First-principles data

When monoclinic (NH₄)₂Fe₃(P₂O₇)₂·2H₂O in P2₁/c is calculated with r2SCAN+U+rVV10, the magnetic moment is 0.00 μ_B/atom. When rhombohedral CaCdIn(OH)S₃ in R3̄m is calculated with HSE06+D3, the magnetic moment is 0.00 μ_B/atom. When Ag3AmF8 in C2/m is calculated with r2SCAN, the magnetic moment is 0.00 μ_B/atom. We ran r2SCAN on orthorhombic VMn₂GeC in Cmcm and found that its magnetic moment is 0.99 μ_B/atom. We ran mBEEF on cubic TiCo₄Ir in F4̄3m (remark: doubtful) and found that its magnetic moment is 1.06 μ_B/atom. We ran r2SCAN on hexagonal TiNiGa in P6̄2m and found that its magnetic moment is 0.12 μ_B/atom. We ran r2SCAN+rVV10 on trigonal VS₂ in P3̄m1 (on the lattice of SeS2) and found that its magnetic moment is 0.34 μ_B/atom. When tetragonal LaFeNb₂O₇Cl in P4/mmm is calculated with r2SCAN-L, the magnetic moment is 0.34 μ_B/atom.